{"compound": "ordered ZnIn0.5Ga2.5", "space_group": "Immm", "method": "r²SCAN", "energy above hull [meV/atom]": 83, "cohesive energy [eV/atom]": 2.36, "states at Fermi level [per eV per atom]": 0.33, "unenhanced Sommerfeld coefficient [mJ/(mol K²)]": 3.16, "density [g/cm³]": 6.66}
{"compound": "Y4Ir7Ga6", "space_group": "Im-3m", "method": "r²SCAN", "energy above hull [meV/atom]": 8, "cohesive energy [eV/atom]": 5.74, "states at Fermi level [per eV per atom]": 0.47, "unenhanced Sommerfeld coefficient [mJ/(mol K²)]": 18.7, "density [g/cm³]": 12.02, "formation energy with spin-orbit coupling [eV/atom]": -0.829}
{"compound": "Rh2IrInB", "space_group": "P4/mmm", "method": "r²SCAN", "energy above hull [meV/atom]": 31, "cohesive energy [eV/atom]": 5.67, "states at Fermi level [per eV per atom]": 0.60, "unenhanced Sommerfeld coefficient [mJ/(mol K²)]": 7.10, "density [g/cm³]": 12.45, "formation energy with spin-orbit coupling [eV/atom]": -0.341}
{"compound": "ErRh3Si2", "space_group": "Imma", "method": "r²SCAN", "energy above hull [meV/atom]": 0.0, "states at Fermi level [per eV per atom]": 0.15, "unenhanced Sommerfeld coefficient [mJ/(mol K²)]": 2.16, "density [g/cm³]": 9.47}
{"compound": "Ca2Rh3IrSb4", "space_group": "P-4m2", "method": "r²SCAN", "energy above hull [meV/atom]": 66, "cohesive energy [eV/atom]": 4.46, "states at Fermi level [per eV per atom]": 0.54, "unenhanced Sommerfeld coefficient [mJ/(mol K²)]": 12.7, "density [g/cm³]": 8.37, "formation energy with spin-orbit coupling [eV/atom]": -0.673}
{"compound": "Ba4Al3Ge", "space_group": "Pmm2", "method": "r²SCAN", "energy above hull [meV/atom]": 79, "cohesive energy [eV/atom]": 3.20, "states at Fermi level [per eV per atom]": 0.32, "unenhanced Sommerfeld coefficient [mJ/(mol K²)]": 6.00, "density [g/cm³]": 3.95}
{"compound": "Y2Ti4Al3C3", "space_group": "C2/c", "method": "r²SCAN", "energy above hull [meV/atom]": 16, "cohesive energy [eV/atom]": 5.81, "states at Fermi level [per eV per atom]": 0.38, "unenhanced Sommerfeld coefficient [mJ/(mol K²)]": 10.7, "density [g/cm³]": 4.32}
{"compound": "LaNiRuGe2", "space_group": "I-4m2", "method": "r²SCAN", "energy above hull [meV/atom]": 43, "cohesive energy [eV/atom]": 5.20, "states at Fermi level [per eV per atom]": 0.47, "unenhanced Sommerfeld coefficient [mJ/(mol K²)]": 5.60, "density [g/cm³]": 8.15}